With PBEsol, we obtain for Ca2Cu2Ga (Immm, #71) a density of 4.60 g/cc and a total density of states (TDOS) at EF of 0.47 per eV per atom. Calculations on Y2PBr2 (P-3m1, #164) with r2SCAN yield an average in-plane plasma frequency (r2SCAN) of 4.15 eV. Calculations on Mn2CoNiP2 (P2_1/m, #11) with PBEsol yield a cell volume per atom of 11 Å³/atom. With r2SCAN, we obtain for NaLiAg2O2 (Ibam) a DOS effective mass of electrons mde of 1.299 m₀, a lightest principal electron mass of 0.698 m₀, an electron effective mass in the heaviest direction of 1.569 m₀, an energy separation to the next conduction band at the CBM of 1.27 eV, a DOS effective mass md* for holes of 0.932 m₀ and a lowest hole effective mass in any crystal direction of 0.384 m₀. Calculations on YTiNbO6 (P21/c) with LDA, of the electrons alone, at long wavelengths yield a n of 2.436 and a birefringence of 0.183. With r2SCAN, we obtain for OsSn2 (Fm-3m) a density of 11.02 g/cc, a cohesive energy Ec of 4.65 eV per atom and a total density of states (TDOS) at EF of 0.91 per eV per atom. Calculations on Cs2AgPdCl5 (P4/mmm, #123) with HSE06 yield an enthalpy of formation of -1.4 eV per atom. With HSEsol, we obtain for BaSr4O5 (R-3m) a computed VBM–CBM gap of 4.1 eV. Calculations on In2BP3 (I-4m2, #119) with PET-OMat-S (machine-learned potential) yield a cell volume per atom of 21 Å³/atom. With r2SCAN+rVV10, for the best-conducting or the mean polarisation, we obtain for Ba2ZnH2 (I4/mmm) a first plasmon energy Ep (best-conducting or mean polarisation) of 2.10 eV. Calculations on LaCd2SbO6 (R3, #146) with r2SCAN yield a cell volume per atom of 14 Å³/atom. Calculations on KLiF2 (P4/nmm, #129) with r2SCAN yield a cell volume per atom of 13 Å³/atom.